Calculated properties

compound & space group & system & method & remark & result & lab value \\
\hline
Ti4CO2 & R-3m & - & r2SCAN+rVV10 & - & volumetric mass density 5.15 g cm⁻³; energy relative to competing phases 27 meV atom⁻¹; atomisation energy per atom 6.73 eV atom⁻¹; electronic DOS g(E$_{F}$) 0.41 per eV per atom & - \\
Sc$_{2}$HfN$_{3}$ & P-3m1, no. 164 & - & r²SCAN & - & mean atomic volume 11.4 Å^3/atom & - \\
Sc$_{8}$CoAg$_{2}$ & C2/m, no. 12 & - & r²SCAN & - & elastic modulus c$_{11}$ 111 GPa; elastic modulus c$_{12}$ 40.3 GPa; elastic modulus c$_{13}$ 49.2 GPa; elastic modulus c$_{22}$ 126 GPa; elastic modulus c$_{23}$ 45.8 GPa; elastic modulus c$_{33}$ 114 GPa & - \\
ScAg$_{2}$ & Cmcm, no. 63 & - & r²SCAN & - & real permittivity ε′ at 633 nm -3.9; imaginary part of the dielectric constant at a wavelength of 633 nm 10 & - \\
V$_{2}$O$_{3}$ & Iba2, no. 45 & - & r2SCAN+U & - & mass-specific isochoric heat capacity at 298 K 0.616 J/g·K & - \\
Cu$_{3}$TaSe$_{2}$S$_{2}$ & Cmm2, no. 35 & - & r²SCAN & - & average self-force constant of Cu 75 N/m; average self-force constant of Ta 408 N/m; average self-force constant of Se 149 N/m; average self-force constant of S 165 N/m & - \\
Hf4Te5S & C2/m & - & r2SCAN+rVV10 & - & avg. Im ε$_{inter}$ for λ from 800 to 2500 nm 8.8 & - \\
1T-ZrS$_{2}$ & P-3m1, no. 164 & N substituting for S (N$_{S}$), growth conditions most conducive to defect formation & r2SCAN+rVV10 with HSE06 band edges & - & formation energy ΔE$_{f}$ with the Fermi level at the center of the bandgap 1.26 eV & - \\
FeNiSi$_{2}$ & Cm, no. 8 & - & r²SCAN & - & Fe-site V$_{zz}$ -2.23 ×10²¹ V/m²; EFG asymmetry parameter η at the Fe site 0.67; Ni-site V$_{zz}$ -1.60 ×10²¹ V/m²; EFG asymmetry parameter η at the Ni site 0.10; unsigned quadrupole coupling constant (QCC) of Ni 6.28 MHz; highest zero-field quadrupole resonance frequency of the Ni nuclei 3.15 MHz & - \\
Zr$_{2}$Pt$_{2}$GaBi(110) slab & I-42d, no. 122 & 11.2 Å slab & HSEsol+SOC & doubtful: the gap is so narrow that the bands may be crossed or inverted & theoretical energy gap 0.11 eV & - \\
La$_{3}$Ni$_{2}$As$_{2}$N$_{3}$(112) slab & I4/mmm, no. 139 & top layer As, then LaN & r²SCAN & - & Δz of surface As (positive away from the slab center) 0.22 angstrom & - \\
SrCu$_{2}$O$_{4}$ & I4$_{1}$/a, no. 88 & temperature: 300 & Boltzmann equation in PET-MAD, on a structure that the potential relaxed and DFT didn't & - & proportion of lattice thermal conductivity due to interband phonon tunnelling at 300 K (Boltzmann transport, machine-learned interatomic potential) 2.63 %; Γ$_{4ph}$/Γ$_{total}$ of heat-carrying modes (300 K, BTE, ML potential) 4.5 %; Λ$_{50}$ at 300 K (phonon BTE, MLIP) 63.2 nm; κ$_{lat}$ (a axis, 300 K, MLIP-BTE) 12.44 W m⁻¹ K⁻¹; lattice thermal conductivity κ$_{b}$ at 300 K from BTE calculations with an ML potential 12.44 W m⁻¹ K⁻¹; c-axis lattice thermal conductivity at 300 K from the Boltzmann transport equation with a machine-learned potential 12.32 W m⁻¹ K⁻¹ & - \\
MoMn$_{3}$As$_{3}$ & C2/m, no. 12 & - & r2SCAN+rVV10 & - & formation energy per atom -0.36 eV atom⁻¹ & - \\
Y$_{2}$Si$_{9}$B$_{36}$C & Cm, no. 8 & - & r²SCAN & - & pressure coefficient of the band gap dE_g/dP -7.7 meV/GPa; theoretical derivative of the band gap with respect to ln V 1.33 eV; theoretical slope of the minimum direct gap vs. ln(V/V$_{0}$) 0.97 eV; bulk modulus −V(∂P/∂V) 173 GPa & - \\
Ni$_{8}$Cd & I4/mmm, no. 139 & - & MACE-MPA-0 (machine-learned potential) & - & formation energy per atom 0.07 eV atom⁻¹ & - \\
chalcopyrite MgSiP$_{2}$ & I-42d, no. 122 & - & r²SCAN & - & phonon thermal conductivity κ$_{ph}$ in the direction where it is highest, from the Boltzmann equation with r2SCAN at 300 K 26.62 W m⁻¹ K⁻¹ & - \\
BaRhIrSi2 & I-4m2 & - & r²SCAN & - & formation energy per atom -0.93 eV atom⁻¹ & - \\
ordered W$_{0.25}$Mo$_{0.75}$Se$_{2}$ & P-6m2, no. 187 & neutral Se vacancy (V$_{Se}$) & HSE06+D3 & - & total magnetic moment difference (cell with one vacancy minus perfect cell) 0.00 Bohr magnetons & - \\
Be$_{2}$PN$_{3}$ & Cmc2$_{1}$, no. 36 & Mn substituting for Be (Mn$_{Be}$), growth conditions most conducive to defect formation & r2SCAN with HSE06 band edges & - & formation energy ΔE$_{f}$ with the Fermi level at the center of the bandgap 2.01 eV & - \\
Eu5Bi3 & P63/mcm & - & r2SCAN+rVV10 & - & Eu 5d PDOS per atom integrated over occupied states 1.4; Eu 4f PDOS per atom integrated over occupied states 6.9; band center ε_4f − E$_{F}$ of occupied Eu states -0.32 eV; Bi 6s PDOS per atom integrated over occupied states 1.5; band center ε_6s − E$_{F}$ of occupied Bi states -10.68 eV; Bi 6p PDOS per atom integrated over occupied states 3.7 & - \\
NaCl-type AmS & - & - & r²SCAN & - & interband contribution to ε$_{2}$ at 0.5 eV 20; interband contribution to ε$_{2}$ at 0.75 eV 13; interband contribution to ε$_{2}$ at 1 eV 9.1; interband contribution to ε$_{2}$ at 1.25 eV 8.0; interband contribution to ε$_{2}$ at 1.5 eV 12; interband contribution to ε$_{2}$ at 2 eV 6.7 & - \\
La$_{3}$Mo$_{2}$O$_{10}$ & P1, no. 1 & - & r2SCAN+U & - & formation energy per atom -2.99 eV atom⁻¹ & - \\
SrPdAuGe$_{2}$ & I-4m2, no. 119 & - & r²SCAN & - & N_4d(E$_{F}$) of Sr in states/(eV·Sr atom) 0.44; N_4d(E$_{F}$) of Pd in states/(eV·Pd atom) 0.36; N_5d(E$_{F}$) of Au in states/(eV·Au atom) 0.15; N_4s(E$_{F}$) of Ge in states/(eV·Ge atom) 0.053; N_4p(E$_{F}$) of Ge in states/(eV·Ge atom) 0.49 & - \\
ZnNi$_{2}$WO$_{6}$ & R3, no. 146 & - & r2SCAN+U and HSE06 & - & highest infrared-active longitudinal optical mode frequency 831 1/cm & - \\
TlVW$_{2}$O$_{8}$ & P-3m1, no. 164 & - & HSE & - & theoretical energy gap 2.97 eV & - \\
Ca$_{3}$Ag$_{2}$Sn & P-3m1, no. 164 & - & r²SCAN & - & plasma frequency ω$_{p}$ 3.19 eV; r.m.s. Fermi speed 5.86 ×10⁵ m/s; ρ$_{0λ}$ product 31.0 ×10⁻¹⁶ Ω m² & - \\
FePd$_{4}$ZnGa$_{2}$ & P4/mmm, no. 123 & - & r²SCAN & - & formation energy per atom -0.48 eV atom⁻¹ & - \\
ScZr5P6 & C2/m & - & r²SCAN & - & mean atomic volume 18.5 Å^3/atom & - \\
Bi$_{2}$O$_{3}$ & P1, no. 1 & - & r²SCAN & - & E_above_hull 51 meV atom⁻¹; atomisation energy per atom 3.85 eV atom⁻¹; volumetric mass density 8.92 g cm⁻³; energy of formation including the spin-orbit interaction -1.060 eV atom⁻¹ & Bi2O3 (P21/c): formation enthalpy -578.2 kJ/mol (298 K); Bi2O3 (monoclinic, P21/c): cohesive energy 3.573 eV per atom (0 K); Bi2O3 (α (bismite), P21/c): density 9.371 g/cm³ (X-ray) \\
monoclinic TlK2RbCl4 & P2/m, No. 10 & - & r2SCAN+rVV10 & - & effective mass of electrons 0.73 mₑ & - \\
hexagonal MnPtGa & P6$_{3}$/mmc, no. 194 & - & DFT-LDA & - & spin magnetic moment μ$_{S}$ on the manganese atom 3.03 Bohr magnetons & - \\
RbCuCrTeSeS & P2$_{1}$/m, no. 11 & - & r²SCAN & - & DOS at E$_{F}$ with SOC 0.26 per eV per atom & - \\